Simulation summary

Task: estimate the DFT-r2SCAN result for CaPd₂SbH in Cmcm.
Answer: average QTAIM charge of Ca 1.46 e, average QTAIM charge of Pd -0.56 e, average QTAIM charge of Sb -0.02 e and average QTAIM charge of H -0.31 e

Q: What does PBEsol + spin-orbit coupling give for RhPtZn₂ in Fm3̄m?
A: The highest phonon energy ħω_max is 31 meV.